Cu3AgSnP10 (#160) / HSE06 hybrid DFT / theoretical lowest direct bandgap: 1.66 eV / ρ: 4.15 g cm⁻³ / energy relative to the most stable decomposition products: 32 meV per atom
wurtzite GaN (P63mc), Mn on Ga's site next to interstitial N / HSE06 hybrid DFT / association energy (isolated defects minus complex) for (Mn_Ga–N_i)^{+2} formed from Mn_Ga^{+1} + N_i^{+1}: 0.56 eV / association energy (isolated defects minus complex) for (Mn_Ga–N_i)^{+1} formed from Mn_Ga^{0} + N_i^{+1}: 1.04 eV / association energy (isolated defects minus complex) for (Mn_Ga–N_i)^{0} formed from Mn_Ga^{-1} + N_i^{+1}: 1.66 eV / association energy (isolated defects minus complex) for (Mn_Ga–N_i)^{-1} formed from Mn_Ga^{-1} + N_i^{0}: 1.27 eV